First-principles data

[DFT-r2SCAN] GaLa₂O₆Y (Cmc2₁, orthorhombic): magnetic moment = 0.00 μB per formula unit
[DFT-PBEsol] Au₂IrNi₅ (Immm, orthorhombic) (remark: doubtful; another spin order may be lower): net moment per formula unit = 1.58 μB
[DFT-r2SCAN] TaMo2N3 (P-6m2): magnetic moment = 0.00 μB per formula unit
[DFT-HSE06] O₆Sr₂TaY (I4/m, tetragonal): total magnetic moment = 0.00 μB per formula unit
[DFT-r2SCAN] CrIr₃Ti₄ (P4/mmm, tetragonal): net moment = 0.18 μB/formula unit
[DFT-PBE] chalcopyrite Sb₂SnZn: net magnetic moment per formula unit = 0.00 μB
[DFT-r2SCAN] Ni2Pt6Ge (C2/m): total spin moment = 2.63 μB per formula unit
[DFT-r2SCAN] Sc4Cu7Be (P-3m1): magnetic moment = 0.00 μB/formula unit
[DFT-r2SCAN] BiN₁₂Ni₁₁Zr₃₆ (Pm, monoclinic): magnetic moment = 0.00 μB/formula unit
[DFT-r2SCAN] Li₄S₇Sb₂ (C2, monoclinic): magnetic moment = 0.00 μB per formula unit
[DFT-r2SCAN] Cr₂MnV (F-43m, cubic) (remark: doubtful): net moment per formula unit = 0.05 μB
[DFT-r2SCAN] K₂O (Pnma, orthorhombic): magnetic moment = 0.00 μB/formula unit
[DFT-r2SCAN] CrMn₂O₆Sb (P2₁/c, monoclinic): total spin moment = 0.00 μB/formula unit
[TM] Fe₅Pd (P2/m, monoclinic) (remark: another spin order may be lower): total magnetic moment per formula unit = 13.85 μB
[DFT-r2SCAN] Ca₃IrO₅ (Pnma, orthorhombic): net moment per formula unit = 0.00 μB
[DFT-r2SCAN] MgNiP (Pnma, orthorhombic): magnetic moment = 0.00 μB per formula unit